First-principles data

ScSbSe2 [P21/m, No. 11] by r2SCAN+rVV10 => unit-cell volume 881.0 Å³, number of formula units Z 8